We ran r²SCAN on Cd₄OS₃ [Pmn2₁, #31] and found that its volume is 22.7 Å³ per atom.